formula; space group; method; result
Hg2TeBr3; P2_1/c, monoclinic; r2SCAN+rVV10 shifted to the HSE06 gap; "refractive index at 589 nm (at 3° from c) 2.53; refractive index at 589 nm (nearly perpendicular to the bc plane) 2.64; refractive index at 589 nm (along b) 2.85"
Ce4MoO10; R-3m; r2SCAN+U shifted to the HSE06 gap; "refractive index at 589 nm (across c) 2.75; refractive index at 589 nm (along c) 2.79"
RbBa2(N3)5; P2/c; r2SCAN shifted to the HSE06 gap; "refractive index at 589 nm (at 14° from a) 1.78; refractive index at 589 nm (along b) 1.98; refractive index at 589 nm (at 22° from c) 1.99"
titanium tantalum oxide (TiTa3O6); R-3, rhombohedral; r2SCAN+U shifted to the HSE06 gap; "refractive index at 589 nm (across c) 3.22; refractive index at 589 nm (along c) 2.90"
YAgMnCl6; P-31c; r2SCAN+U+rVV10 shifted to the HSE06 gap; "refractive index at 589 nm (across c) 1.89; refractive index at 589 nm (along c) 1.87"
barium scandium rhodium oxide (Ba3ScRhO6); R-3c, rhombohedral; r2SCAN shifted to the HSE06 gap; "refractive index at 589 nm (across c) 2.12; refractive index at 589 nm (along c) 2.27"
strontium phosphide (SrP3); C2/m, monoclinic; r2SCAN shifted to the HSE06 gap; "refractive index at 589 nm (at 37° from c) 3.37; refractive index at 589 nm (along b) 3.64; refractive index at 589 nm (at 51° from a) 3.77"
thallium strontium uranium sulfide (Tl2SrUS4); P2/m, monoclinic; r2SCAN+rVV10 shifted to the HSE06 gap; "refractive index at 589 nm (at 38° from a) 2.45; refractive index at 589 nm (at 20° from c) 2.55; refractive index at 589 nm (along b) 2.57"
GaSnO(BO3); Pnma, orthorhombic; r2SCAN shifted to the HSE06 gap; "refractive index at 589 nm (along a) 2.00; refractive index at 589 nm (along b) 2.17; refractive index at 589 nm (along c) 2.03"
Er3O2F5; Pnma, orthorhombic; r2SCAN shifted to the HSE06 gap; "refractive index at 589 nm (along a) 1.71; refractive index at 589 nm (along b) 1.69; refractive index at 589 nm (along c) 1.69"
Fe4(PO4)3; C2/c, monoclinic; r2SCAN+U shifted to the HSE06 gap; "refractive index at 589 nm (along b) 1.66; refractive index at 589 nm (at 24° from c) 1.67; refractive index at 589 nm (at 49° from a) 1.78"
Bi3SeCl7; P3m1; r2SCAN+rVV10 shifted to the HSE06 gap; "refractive index at 589 nm (across c) 2.39; refractive index at 589 nm (along c) 2.28"
sodium cadmium oxide (Na6CdO4); P4_2/nmc, tetragonal; r2SCAN shifted to the HSE06 gap; "refractive index at 589 nm (across c) 1.82; refractive index at 589 nm (along c) 1.79"
magnesium gold fluoride (MgAuF5); P-1, triclinic; r2SCAN shifted to the HSE06 gap; "refractive index at 589 nm (at 46° from a) 1.45; refractive index at 589 nm (nearly perpendicular to the ab plane) 1.69; refractive index at 589 nm (at 27° from b) 1.71"
nickel chromate (NiCrO4); Cmcm, orthorhombic; r2SCAN+U shifted to the HSE06 gap; "refractive index at 589 nm (along a) 2.49; refractive index at 589 nm (along b) 2.49; refractive index at 589 nm (along c) 2.42"
BaMn2PN; Cmcm; r2SCAN shifted to the HSE06 gap; "refractive index at 589 nm (along a) 3.85; refractive index at 589 nm (along b) 3.35; refractive index at 589 nm (along c) 3.61"
Tl3LaTb2Te6; C2/m; r2SCAN+rVV10 shifted to the HSE06 gap; "refractive index at 589 nm (along b) 3.38; refractive index at 589 nm (at 5° from a) 3.39; refractive index at 589 nm (nearly perpendicular to the ab plane) 3.42"
C8H5BrN4; P21/c; r2SCAN+rVV10 shifted to the HSE06 gap; "refractive index at 589 nm (at 59° from c) 1.63; refractive index at 589 nm (at 29° from a) 1.94; refractive index at 589 nm (along b) 2.22"
Rb2K2ZnSb2; R-3m; r2SCAN+rVV10 shifted to the HSE06 gap; "refractive index at 589 nm (across c) 2.53; refractive index at 589 nm (along c) 3.57"
rubidium bismuth indium bromide (RbBiIn2Br6); R3, rhombohedral; r2SCAN shifted to the HSE06 gap with spin–orbit coupling; "refractive index at 589 nm (across c) 2.35; refractive index at 589 nm (along c) 2.31"
cesium protactinium bromide (CsPaBr4); C2/m, monoclinic; r2SCAN+rVV10 shifted to the HSE06 gap; "refractive index at 589 nm (at 25° from a) 1.99; refractive index at 589 nm (along b) 2.00; refractive index at 589 nm (at 10° from c) 2.01"